Simulation summary

Crystal & Space group & Functional & Result \\
\hline
TiMo$_5$ & Cmmm & DFT-r2SCAN & heat of formation -0.12 eV per atom \\
CuSiP$_2$ & I-42d & DFT-r2SCAN & nearest-neighbour Cu–P distance 2.25 Å; nearest-neighbour Si–P distance 2.26 Å \\